Computed values

compound & symmetry & functional & result \\
\hline
Rb2LiYF6 & Fm-3m & HSE06 hybrid DFT & unit cell volume (40 atoms) 637.6 Å³; volume per atom 15.94 Å³ \\
BaSr3Ni4Si4 & I4mm & optPBE-vdW & unit cell volume 583.8 Å³; number of atoms in the cell 24 \\
NaCl-type CdTe & - & DFT (PBEsol) & unit cell volume 216.3 Å³; number of atoms in the cell 8; volume per atom 27.04 Å³ \\
FrAuO2 & Cmcm & r2SCAN meta-GGA & unit cell volume (Z = 4) 415.4 Å³; volume per atom 25.96 Å³ \\
Sc-Al-In compound Sc$_2$AlIn & #225 & HISS & unit cell volume (16 atoms) 331.8 Å³; volume per atom 20.74 Å³ \\
Sc$_2$NbSbO$_8$ & #8 & MACE-MPA-0 (machine-learned potential) & unit cell volume 339.4 Å³; number of formula units Z 2 \\
Pb$_2$Hg$_3$SeTe$_4$ & #107 & r2SCAN meta-GGA & unit cell volume 608.6 Å³; number of atoms in the cell 20; volume per atom 30.43 Å³ \\
Mg-Hf-Pd compound Mg$_5$HfPd$_4$ & #123 & r2SCAN meta-GGA & unit cell volume 169.2 Å³; number of atoms in the cell 10 \\